Computed values

formula  space group  method  result
tetragonal KNiF2Cl2  P4/mmm  r2SCAN  cell volume (Z = 1) 110.7 Å³
chalcopyrite copper indium ditelluride  -  BLYP  cell volume 537.4 Å³; number of formula units Z 4
monoclinic Hf3ZrN4  C2/c  PET-OMAD-S (machine-learned potential)  cell volume 367.0 Å³; number of formula units Z 4
orthorhombic ZrHfSi2  Pmmm  PET-OMAD-S (machine-learned potential)  cell volume 69.27 Å³; number of formula units Z 1; volume per atom 17.32 Å³
cubic NiCu  Pm-3m  r²SCAN+rVV10  cell volume 21.69 Å³; number of formula units Z 1; volume per atom 10.85 Å³
B3 aluminium antimonide  -  PBE  cell volume 242.0 Å³; number of formula units Z 4; volume per atom 30.26 Å³
nitratine (nitrate of soda)  R-3c  PBE  cell volume (hexagonal axes) 395.7 Å³; number of formula units Z 6; volume per atom 13.19 Å³
hexagonal Zr3ReAl3Si2  P-62m  r²SCAN+rVV10  cell volume 154.4 Å³; number of formula units Z 1
Cs3Au2Br  Immm  PET-OMat-S (machine-learned potential)  cell volume (12 atoms) 614.4 Å³; volume per atom 51.20 Å³
orthorhombic Rh2CdHg3  Cmmm  HSE06  cell volume 215.1 Å³; number of atoms in the cell 12
PbHfO3  Pbam  revPBE+D3  cell volume (40 atoms) 566.4 Å³
triclinic C11H11N3O2S  P-1  r²SCAN+rVV10  cell volume 538.2 Å³; number of atoms in the cell 56
monoclinic Zn5S4Se  Cm  HSE06  cell volume 411.3 Å³; number of formula units Z 2; volume per atom 20.56 Å³
rhombohedral YCo2Ni  R-3m  r2SCAN  cell volume (hexagonal axes) 518.8 Å³; number of formula units Z 9; volume per atom 14.41 Å³
SrCaPdCu  Amm2  r2SCAN  cell volume 204.8 Å³; number of atoms in the cell 8
monoclinic Cs3KRb2Au3Br3  Cm  PBEsol  cell volume (24 atoms) 1014 Å³
orthorhombic Ga5P2As3  Imm2  r2SCAN  cell volume (20 atoms) 434.2 Å³
tetragonal CuIn4AlTe8  P-42m  PET-OMAD-S (machine-learned potential)  cell volume 459.4 Å³; number of atoms in the cell 14
monoclinic Li2CaThTe4  P2/m  PBEsol  cell volume 231.2 Å³; number of formula units Z 1
hexagonal AuZn3  P63/mmc  r²SCAN+SOC  cell volume (Z = 2) 117.9 Å³
monoclinic KNaV2O6  C2/c  r²SCAN+rVV10  cell volume 579.2 Å³; number of atoms in the cell 40
tetragonal SrCaTe2  P4/mmm  PET-OMAD-S (machine-learned potential)  cell volume (4 atoms) 135.0 Å³
rhombohedral Sr6Mn5Re6O32  R-3  r²SCAN+U  cell volume (hexagonal axes) 2080 Å³; number of formula units Z 3; volume per atom 14.15 Å³
monoclinic LiSrBO3  P21/c  HSE06  cell volume (24 atoms) 283.9 Å³; volume per atom 11.83 Å³